Simulation summary

Formula, Symmetry, Method, Result
tetragonal Ba₂TiSnO₆, P4/mmm, DFT (LDA), unit cell volume (10 atoms) 130.9 Å³
rhombohedral lithium hexachloroniobate (LiNbCl₆), R-3, DFT (PBEsol), unit cell volume (hexagonal axes) 558.9 Å³; number of formula units Z 3
monoclinic Co₂GeSi, P2₁, PET-MAD-S 1.6 (machine-learned potential), unit cell volume (8 atoms) 89.51 Å³; volume per atom 11.19 Å³
rock salt sodium fluoride, Fm-3m, DFT (PBE), unit cell volume 103.8 Å³; number of formula units Z 4
tetragonal Li₃Cl₂I, I4/mmm, DFT (LDA), unit cell volume 228.2 Å³; number of atoms in the cell 12
ScAuSi, P-6m2, DFT (PBEsol), unit cell volume 104.0 Å³; number of formula units Z 2
YScCu2Si2, Imm2, r2SCAN+D3(BJ), unit cell volume 407.7 Å³; number of atoms in the cell 24
cubic Cs₂AgTcBr₆, Fm-3m, DFT (r2SCAN), unit cell volume (40 atoms) 1305 Å³
cubic Zn₄TeSe₃, P-43m, DFT (LDA), unit cell volume 185.2 Å³; number of formula units Z 1
LaCuNb2O7Cl, P4/mmm, DFT (r2SCAN), unit cell volume 175.7 Å³; number of formula units Z 1
NaCl-type potassium bromide, -, PBE+D3(BJ), unit cell volume (Z = 4) 281.0 Å³
quaternary Heusler MnFeCoGe, -, DFT (r2SCAN), unit cell volume (16 atoms) 182.4 Å³
orthorhombic Fe₃CoNi₂Zn₂N₂, Fmmm, r2SCAN+rVV10, unit cell volume (40 atoms) 424.9 Å³; volume per atom 10.62 Å³
SnGeO2, P4mm, DFT (r2SCAN), unit cell volume 63.76 Å³; number of formula units Z 1
cubic YbSe₂, Pa-3, DFT (r2SCAN), unit cell volume (Z = 4) 327.0 Å³
triclinic C₈H₇BrS₂, P-1, r2SCAN+D3(BJ), unit cell volume 432.3 Å³; number of formula units Z 2
scheelite-type zirconium germanate, -, DFT (r2SCAN), unit cell volume 252.1 Å³; number of formula units Z 4
orthorhombic YReB₂, Pnma, r2SCAN+rVV10, unit cell volume (16 atoms) 201.0 Å³
Pt2In3Al, I-42d, DFT (PBEsol), unit cell volume 490.3 Å³; number of atoms in the cell 24
Zr4PtIn3, P4/mmm, r2SCAN+SOC, unit cell volume (8 atoms) 168.1 Å³
rhombohedral KClF₂, R-3m, DFT (PBEsol), unit cell volume (hexagonal axes) 275.5 Å³; number of formula units Z 3; volume per atom 22.96 Å³
triclinic Ba₁₁PbBi₈Te₄O₃₆, P1, DFT (r2SCAN), unit cell volume 989.4 Å³; number of formula units Z 1
hexagonal K₄Na₂SbBi, P-6m2, DFT (PBEsol), unit cell volume (8 atoms) 300.3 Å³
monoclinic MnTaSe₄, C2/m, r2SCAN+rVV10, unit cell volume 269.3 Å³; number of atoms in the cell 12